When ordered AlP0.4As0.4Sb0.2 [R3m] is calculated with PBEsol (remark: without LO-TO splitting), the highest phonon wavenumber at q = 0 (without LO–TO splitting) is 444 cm^-1.
We ran HSE06 on GaAl5SbAs5 [P3m1] ((0001)-plane biaxial strain: -4.5%) (remark: without LO-TO splitting) and found that its highest phonon wavenumber at q = 0 (without LO–TO splitting) is 417 cm^-1.
When Hf on In's site next to Zn on In's site in bixbyite In2O3 [Ia-3] is calculated with HSE06, the (+/0) thermodynamic transition level above the valence band edge is 0.47 eV and the donor ionization energy (+/0) is 2.13 eV.
We ran r2SCAN+U on ZnInMoF6 [P312] and found that its frequency of the highest phonon mode is 501 cm^-1, its ωLO,max at Γ is 497 cm^-1, its centroid of the phonon DOS is 232 cm^-1, its Debye temperature from the mean phonon frequency is 444 K, its widest phononic band gap is 21 cm^-1 and its ZPE is 43.1 meV/atom.
We ran r2SCAN+rVV10 on RbInSnCl6 [P312] and found that its electron effective mass is 1.10 m_e.
When Sn2SeS [Pmn21] (at 300 K) is calculated with r2SCAN+rVV10, the median speed of the phonons responsible for heat conduction along the easiest heat-flow direction is 1.3 km/s and the median lifetime of heat-carrying phonons along the direction of highest thermal conductivity is 7.8 ps.
When Ag7TeSe3 [Cm] is calculated with r2SCAN, the E_f is -0.06 eV atom⁻¹.
When Te_As in CaGa2As2 [P63/mmc] (optimal growth conditions for forming the defect) is calculated with r2SCAN with HSE06 band edges (remark: further charges may be stable), the formation energy (charge +1, Fermi level at VBM) is 1.58 eV and the formation energy (charge -1, Fermi level at VBM) is 2.44 eV.
We ran r2SCAN shifted to the HSE06 gap on RbPaNpO6 [Imma] and found that its zero-frequency electronic refractive index is 1.93, its clamped-ion dielectric permittivity ε(∞) is 3.74, its refractive index n (λ = 589 nm) is 1.99, its long-wavelength refractive-index anisotropy is 0.008, its optical anisotropy Δn (589 nm) is 0.016 and its Vd is 23.
We ran r2SCAN on Ce2Pt3ZnSi4 [P-4m2] and found that its abs(m_spin) on Ce (SOC) is 0.83 Bohr magnetons.
When Y2Ag4Zn3 [Fmmm] is calculated with r2SCAN, the smallest zinc–zinc separation d_min is 2.61 Å, the smallest silver–silver separation d_min is 2.73 Å and the shortest Y–Ag bond length is 3.05 Å.
When ordered Sc0.75Al0.25N [Pm-3m] (-0.75% strain applied along the [001] axis) is calculated with PBEsol, the minimum optical phonon frequency ω_min at the Γ point (imaginary modes negative) is -31.39 cm^-1.
When CaIn2GaSn [Cmcm] is calculated with r2SCAN, the unscreened intraband plasma energy is 5.78 eV, the lowest unscreened intraband plasma energy over electric-field directions is 4.88 eV, the lowest plasmon energy is 12.24 eV, the −ε′/ε″ (633 nm) is 1.1, the solar absorptance αs (opaque) is 19 % and the T_vis of a 10 nm film is 16 %.
We ran r2SCAN on U2Mn2C3 [C2/m] and found that its plasma frequency ωp is 1.53 eV, its Fermi velocity vF (rms) is 1.34 ×10⁵ m/s, its product of electrical resistivity ρ and carrier mean free path λ is 30.6 ×10⁻¹⁶ Ω m², its smallest principal plasma frequency is 0.96 eV, its Drude plasma energy (maximum over directions) is 2.10 eV and its ρλ product along the best axis is 18.2 ×10⁻¹⁶ Ω m².
We ran HSE06 on Cu_Co in Zr5CoPb3 [P63/mcm] (1 in every 4 substituted) and found that its DOS within ~0.4 eV of EF is 0.660 states/eV per atom.
When ScIrRhAl [I-4m2] is calculated with MACE-MPA-0 (machine-learned potential), the highest Γ-point phonon frequency of the simulation cell is 323.9 cm^-1.
We ran PET-MAD-S 1.6+D3(BJ) (machine-learned potential) on ordered InP0.75Sb0.25 [Amm2] and found that its θD from the mean sound velocity is 248.3 K.
When Ba7TeSe5 [Cmcm] is calculated with r2SCAN+rVV10, the number of interstitial electrons per formula unit is 0.23.
When Y3SbO7 [Cmcm] is calculated with r2SCAN, the Raman shift of the strongest line is 726 cm^-1, the % of total integrated Raman intensity in the dominant peak is 34, the Raman efficiency (strongest line) is 130 ×10⁻⁹ per cm per sr, the Raman efficiency (total) is 390 ×10⁻⁹ per cm per sr and the average high-frequency dielectric constant ε∞ is 3.92.
When SrCaZnSbAs [Cmc21] is calculated with r2SCAN (remark: signs depend on the cell's orientation), the second-order non-linear optical coefficient d33 is 28.1 pm/V, the second-order non-linear optical coefficient d32 is -8.61 pm/V and the second-order non-linear optical coefficient d31 is -1.28 pm/V.
We ran r2SCAN+rVV10 on CsVS2 [C2/c] and found that its phonon free energy Fph(50 K) is 37 meV/atom, its phonon free energy Fph(100 K) is 31 meV/atom, its phonon free energy Fph(200 K) is 9 meV/atom, its phonon free energy Fph(298 K) is -22 meV/atom, its phonon free energy Fph(600 K) is -160 meV/atom and its phonon free energy Fph(1000 K) is -402 meV/atom.
We ran PBEsol on NbMoRu2Co2 [P-6m2] (superlattice with a 1 + 1 repeat) and found that its E_f is -0.14 eV atom⁻¹.
When Zr4CuAl [I422] is calculated with r2SCAN, the elastic stiffness C11 is 179 GPa, the elastic stiffness C12 is 64.9 GPa, the elastic stiffness C13 is 83.9 GPa, the elastic stiffness C33 is 159 GPa, the elastic stiffness C44 is 14.5 GPa and the elastic stiffness C66 is 57.0 GPa.
When a (100)-oriented Y2PdGa surface [P21/m] (outermost layer Pd, subsurface Y) is calculated with r2SCAN, the surface relaxation Δz of the outer Pd atoms (relative to the slab center, outward positive) is -0.36 Å.